Calculated properties

Ti-In compound TiIn2 (Pbam, No. 55) | r²SCAN | unit cell volume (12 atoms): 249.1 Å³
CdSnSe2 (C2/m) | GGA-PBEsol | unit cell volume (Z = 2): 193.5 Å³
HfZrSe3Te (P3m1, No. 156) | HSE06+D3(BJ) | unit cell volume: 148.7 Å³ | number of formula units Z: 1 | volume per atom: 24.79 Å³
CdHgZnTe3 (cadmium mercury zinc telluride) (Imm2, No. 44) | PET-OMat-S (machine-learned potential) | unit cell volume (Z = 2): 409.7 Å³
Sn3Ge2 (P4/mbm) | LDA | unit cell volume: 229.3 Å³ | number of formula units Z: 2
VNbSe4 (Cmmm) | GGA-PBEsol | unit cell volume (12 atoms): 254.1 Å³ | volume per atom: 21.18 Å³
Zr2PbO2 (zirconium lead oxide) (I4/mmm, No. 139) | r²SCAN | unit cell volume (Z = 2): 163.2 Å³ | volume per atom: 16.32 Å³
Na2MgUS4 (sodium magnesium uranium sulfide) (P2/m, No. 10) | r²SCAN | unit cell volume: 173.8 Å³ | number of formula units Z: 1
BiAu3S3 (R3c) | r2SCAN+rVV10 | unit cell volume (hexagonal axes): 942.9 Å³ | number of formula units Z: 6
RuCo2PtRh2Al6 (Pmm2) | PET-OMat-S (machine-learned potential) | unit cell volume (12 atoms): 156.8 Å³
Mo-Fe compound MoFe3 (P6_3/mmc, No. 194) | EAM (force field) | unit cell volume: 100.5 Å³ | number of atoms in the cell: 8 | volume per atom: 12.56 Å³
UNI (P4/nmm, No. 129) | HSE06+D3(BJ) | unit cell volume (Z = 2): 136.6 Å³